DFT (r2SCAN) predicts that the (110) surface of FeIr2 (Immm) (remark: on (110), O next to Fe, H to Ir) has a barrier to splitting adsorbed H2O in r2SCAN of 0.86 eV, a barrier to splitting gaseous H2O in r2SCAN of 0.31 eV, an energy of H2O's fragments side by side in r2SCAN of -0.29 eV and a transition-state energy for splitting H2O in r2SCAN of 0.305 eV.